Computed values

Calculations on Sc3As2P [P-3m1] with HSE06 yield a calculated band gap of 0.0 eV.
Calculations on Cs2PbSnI6 [P4/mmm] with r2SCAN+rVV10 yield a cesium 5p occupation number per atom of 6.0, a centroid of the occupied Cs 5p PDOS (E_VBM = 0) of -9.28 eV, a lead 6s occupation number per atom of 1.9, a centroid of the occupied Pb 6s PDOS (E_VBM = 0) of -8.17 eV, a lead 6p occupation number per atom of 1.7 and a tin 5s occupation number per atom of 1.9.
Calculations on MgTiO3 [P-1] with HSE06 yield a calculated band gap of 5.2 eV. As measured, MgTiO3 (R-3) has a band gap of 3.7 eV (298 K).
Calculations on rock-salt CsBr with r2SCAN+rVV10 yield a Pugh's ratio B/G of 2.50, a longitudinal speed of sound of 2.38 km s⁻¹, a v_t of 1.22 km s⁻¹, a Debye sound velocity v_D of 1.36 km s⁻¹, a Debye temperature of 112 K and a minimal lattice thermal conductivity (k_min) of 0.21 W/m-K. Experiment gives CsBr (CsCl type, Pm-3m) a longitudinal speed of sound of 2.478 km/s (single crystal, 298 K, Hill average of single-crystal constants, ultrasonic pulse), a transverse speed of sound of 1.408 km/s (single crystal, 298 K, Hill average of single-crystal constants, ultrasonic pulse) and a Debye temperature of 130 K (calorimetric).
Calculations on PuO3 [Pm-3m] with r2SCAN yield a saturation magnetic polarisation J_s of 0.34 T and a Fermi-level spin polarization of 100 %.
With r2SCAN, we obtain for CoRu3 [P63/mmc] a shear modulus of 155 GPa and an E of 395 GPa.
With r2SCAN+U, we obtain for clinopyroxene SrMnGe2O6 an EFG tensor eigenvalue V_zz for Sr of 7.02 ×10²¹ V/m², a η_Q(Sr) of 0.24, an unsigned quadrupole coupling constant (QCC) of Sr of 51.8 MHz, a frequency of the uppermost Sr NQR line of 8.59 MHz, an EFG tensor eigenvalue V_zz for Mn of 1.28 ×10²¹ V/m² and a η_Q(Mn) of 0.92.
With HSE06, we obtain for Mg2Al2O5 [P63/mmc] a strong-absorption onset (α = 10 μm⁻¹) of 6.188 eV, a reflectivity at 589 nm of 6.237 %, a refractive index at 589 nm of 1.666, an extinction coefficient k at 589 nm of 0.000, a refractive index at 193 nm of 1.905 and an extinction coefficient k at 193 nm of 0.185.
With r2SCAN, we obtain for Mg2Pt9Zn [P4/mmm] a dip position in the reflection spectrum of 610 nm and a R at the reflectance dip of 62 %.
Calculations on Ag2MoBr6 [R-3] with PET-OMat-S (machine-learned potential) (remark: doubtful: it includes the strain energy of another functional's geometry) yield a ΔH_f of -0.6 eV atom⁻¹.
With r2SCAN with HSE06 band edges, we obtain for F_{S} in BaCu2SnS4 [P3121] (site 6c at 0.06 0.56 0.05, in the growth that favours it most) a defect formation energy with E_F halfway between the VBM and CBM of 1.68 eV.
With PBEsol, we obtain for W19MoSi4 [P4/mmm] a magnetic moment of 0.0 Bohr magnetons per atom.
With r2SCAN, we obtain for Ni15Al4As [P4/mmm] a magnetic moment of 0.0 Bohr magnetons per atom.
With r2SCAN and r2SCAN+rVV10, we obtain for Ge(BF4)2 [C2] (remark: signs depend on the cell's orientation) a r12 of 1.54 pm/V and a r52 of -1.31 pm/V.
With r2SCAN+U, we obtain for CoGaNbO6 [P21/c] a ΔH_f of -2.0 eV atom⁻¹.
With r2SCAN+rVV10 with HSE06 band edges, we obtain for N_{O} in Au2O(SeO3)2 [Pba2] (site 4c at 0.12 0.62 0.36) a no. of unpaired e⁻ (charge +1) of 0.00, a no. of unpaired e⁻ (charge 0) of 1 and a no. of unpaired e⁻ (charge -1) of 0.00.